First-principles data

1. cubic KW2O6 [Fm-3m]: r2SCAN, quasi-harmonic to first order, at constant pressure, with the electrons' part, if any heat capacity at constant pressure at 300 K by r2SCAN 172.8 J/(mol K)
2. orthorhombic BaTb2O4 [Pnma]: r2SCAN, quasi-harmonic to first order, at constant pressure, with the electrons' part, if any heat capacity at constant pressure at 300 K by r2SCAN 151.9 J/(mol K)
3. monoclinic Nb5Co3B10 [C2/m]: r2SCAN, quasi-harmonic to first order, at constant pressure, with the electrons' part, if any heat capacity at constant pressure at 300 K by r2SCAN 319 J/(mol K)
4. orthorhombic Zr2BN [Cmcm]: r2SCAN+rVV10, quasi-harmonic to first order, at constant pressure heat capacity at constant pressure at 300 K by r2SCAN 78.0 J/(mol K)
5. hexagonal Zr5Ge3B [P63/mcm]: r2SCAN, quasi-harmonic to first order, at constant pressure, with the electrons' part, if any heat capacity at constant pressure at 300 K by r2SCAN 209.7 J/(mol K)
6. antiperovskite Ni3InN: r2SCAN, quasi-harmonic to first order, at constant pressure heat capacity at constant pressure at 300 K by r2SCAN 113.0 J/(mol K)
7. monoclinic Cs2NbSbO6 [P21/m]: r2SCAN, quasi-harmonic to first order, at constant pressure, with the electrons' part, if any heat capacity at constant pressure at 300 K by r2SCAN 201 J/(mol K)
8. HfP2 [Pnma]: r2SCAN+rVV10, quasi-harmonic to first order, at constant pressure, with the electrons' part, if any heat capacity at constant pressure at 300 K by r2SCAN 67.5 J/(mol K)
9. monoclinic Rb2LuSi4O10F [P21/m]: r2SCAN, quasi-harmonic to first order, at constant pressure, with the electrons' part, if any heat capacity at constant pressure at 300 K by r2SCAN 311 J/(mol K)
10. orthorhombic KNaTe [Pnma]: r2SCAN+rVV10, quasi-harmonic to first order, at constant pressure, with the electrons' part, if any heat capacity at constant pressure at 300 K by r2SCAN 75.3 J/(mol K)
11. orthorhombic NaOH [Pbcm]: r2SCAN+rVV10, quasi-harmonic to first order, at constant pressure heat capacity at constant pressure at 300 K by r2SCAN 55.2 J/(mol K); vs experiment: NaOH (Cmcm): heat capacity 14.3 cal/(mol K) (298 K)
12. TmRh4B4 [P42/nmc]: r2SCAN, quasi-harmonic to first order, at constant pressure, with the electrons' part, if any heat capacity at constant pressure at 300 K by r2SCAN 190.8 J/(mol K)
13. cubic Sn3Si [F-43m]: r2SCAN, quasi-harmonic to first order, at constant pressure, with the electrons' part, if any heat capacity at constant pressure at 300 K by r2SCAN 94.0 J/(mol K)
14. trigonal MgTi2CN2 [P-3m1]: r2SCAN, quasi-harmonic to first order, at constant pressure, with the electrons' part, if any heat capacity at constant pressure at 300 K by r2SCAN 109.8 J/(mol K)
15. tetragonal ZrOTe [P4/nmm]: r2SCAN+rVV10, quasi-harmonic to first order, at constant pressure heat capacity at constant pressure at 300 K by r2SCAN 65.4 J/(mol K)
16. Pa2MoOs3Al8 [Cmcm]: r2SCAN, quasi-harmonic to first order, at constant pressure, with the electrons' part, if any heat capacity at constant pressure at 300 K by r2SCAN 322 J/(mol K)
17. BaIrSbF [P4/mmm]: r2SCAN, quasi-harmonic to first order, at constant pressure heat capacity at constant pressure at 300 K by r2SCAN 97.6 J/(mol K)
18. orthorhombic PbBiO2I [Cmcm]: r2SCAN, quasi-harmonic to first order, at constant pressure heat capacity at constant pressure at 300 K by r2SCAN 116.0 J/(mol K)
19. full-Heusler Co2MnSi: r2SCAN, quasi-harmonic to first order, at constant pressure, with the electrons' part, if any heat capacity at constant pressure at 300 K by r2SCAN 89.2 J/(mol K)
20. tetragonal NaTlTe [P4/nmm]: r2SCAN+rVV10, quasi-harmonic to first order, at constant pressure, with the electrons' part, if any heat capacity at constant pressure at 300 K by r2SCAN 76.5 J/(mol K)
21. rock-salt ZnO: r2SCAN, quasi-harmonic to first order, at constant pressure, with the electrons' part, if any heat capacity at constant pressure at 300 K by r2SCAN 44.0 J/(mol K); vs experiment: ZnO (hexagonal, P63mc): heat capacity 40.2 J/(mol K) (single crystal)
22. orthorhombic Ni3B [Pnma]: r2SCAN, quasi-harmonic to first order, at constant pressure, with the electrons' part, if any heat capacity at constant pressure at 300 K by r2SCAN 87.2 J/(mol K); vs experiment: heat capacity 89.6 J/(mol K) (298 K)
23. orthorhombic SmTeBr [Pnma]: r2SCAN, quasi-harmonic to first order, at constant pressure, with the electrons' part, if any heat capacity at constant pressure at 300 K by r2SCAN 75.3 J/(mol K)
24. rhombohedral CaAl2Sb2O7 [R32]: r2SCAN, quasi-harmonic to first order, at constant pressure heat capacity at constant pressure at 300 K by r2SCAN 221 J/(mol K)